DFT results

Compound	Symmetry	Method	Result
monoclinic Cu₂MgSiO₄	C2/m, no. 12	optB88-vdW	conventional cell volume 166.0 Å³; number of formula units Z 2
hexagonal BP (boron monophosphide)	P6₃/mmc, no. 194	r2SCAN	conventional cell volume (4 atoms) 41.17 Å³
trigonal NbTaCN	P31m, no. 157	LAK	conventional cell volume 147.2 Å³; number of atoms in the cell 12
tetragonal In₃AlP₄	P-4m2, no. 115	PBEsol	conventional cell volume 191.8 Å³; number of formula units Z 1
tetragonal CaCu₂SiS₄	I-42m, no. 121	SevenNet-l3i5 (machine-learned potential)	conventional cell volume 319.2 Å³; number of formula units Z 2
KLaO2	R-3m	PET-MAD-S 1.6 (machine-learned potential)	conventional cell volume (hexagonal axes, Z = 3) 222.4 Å³
monoclinic Au₂GeSe₃	Cc, no. 9	LDA	conventional cell volume (Z = 4) 542.8 Å³
tetragonal Sr₃PtO₄	I4/mmm, no. 139	HSE06	conventional cell volume (16 atoms) 252.4 Å³
cubic Cr₂Al₃	P4₁32, no. 213	r2SCAN	conventional cell volume 290.0 Å³; number of formula units Z 4
orthorhombic Ag₄₈PbS₂₃	Amm2, no. 38	r2SCANh	conventional cell volume 3008 Å³; number of atoms in the cell 144; volume per atom 20.89 Å³
monoclinic CdAu₂F₈	C2/m, no. 12	LDA	conventional cell volume 308.9 Å³; number of atoms in the cell 22; volume per atom 14.04 Å³
hexagonal NbS₂ (niobium disulphide)	P6₃/mmc, no. 194	r2SCAN+rVV10	conventional cell volume 232.4 Å³; number of formula units Z 4